Cs2Zn2AsSb [P-6m2] by GAM -> cell volume V 225.6 Å³, number of formula units Z 1
cubic BaF2 [Fm-3m] by PBEsol+D3 -> volume of the unit cell (Z = 4) 230.7 Å³
TaNi6Al [P63/mmc] by r2SCAN+rVV10 -> unit cell volume 182.4 Å³, number of atoms in the cell 16
BiSb [P4/mmm] by r2SCAN+rVV10 -> conventional cell volume 63.08 Å³, number of atoms in the cell 2, volume per atom 31.54 Å³
V2Rh2GaAl [P-6m2] by optPBE-vdW -> cell volume V 83.94 Å³, number of atoms in the cell 6
RuS6 [P2_1/c] by optB86b-vdW -> volume of the unit cell (Z = 2) 292.9 Å³, volume per atom 20.92 Å³
NaGeSbO5 [C2/c] by r2SCAN+rVV10 -> volume of the unit cell (32 atoms) 390.7 Å³
Rh3Sn [I4/mmm] by WC -> conventional cell volume (8 atoms) 120.8 Å³